Calculated properties

PBE+U gives Sr3Cr2MnO9 in P63/mmc a net moment of 0.00 μB/formula unit.
r2SCAN gives K3Na3TcAs3O in P63mc a net moment of 2.00 μB/formula unit.
r2SCAN gives Sr<sub>3</sub>MnIrO<sub>6</sub> in R-3c (remark: another spin order may be lower) a net moment of 4.00 μB/formula unit.
HSE06 predicts that Cr<sub>2</sub>Te<sub>3</sub> in R-3 has a net moment of 0.09 μB/formula unit.
r²SCAN+U predicts that Cs<sub>3</sub>MnO<sub>3</sub> in P-1 has a net moment of 0.00 μB/formula unit.
r2SCAN gives Hf3ZnN in Cmcm a net moment of 0.00 μB/formula unit.
HSE06 gives MnPd<sub>8</sub> in I4/mmm a net moment of 7.25 μB/formula unit.
r²SCAN+rVV10 predicts that TaWTe<sub>4</sub> in Pmn2<sub>1</sub> has a net moment of 0.00 μB/formula unit.